Calculated properties

Within r²SCAN, HfAu3 (#59) is found to have a volume of 18.0 Å³ per atom.

Within r2SCAN+rVV10, HgCd3Te4 (P-43m) is found to have a Te 5p orbital occupancy per atom of 5.0 and a barycentre of the filled part of the Te 5p band referenced to the valence band edge Ev of -2.09 eV.

Within r²SCAN, LiH2AsO4 (lithium dihydrogen arsenate) (#33) (at 300 K) is found to have a median heat-carrier MFP of 27 nm, a median group velocity vg of the heat carriers of 2.4 km/s and a median relaxation time of heat-carrying phonons of 12 ps.

Ca3MoN3 (#176) was studied in r²SCAN, where its number of electrons per f.u. not assigned to any atom equals 0.09.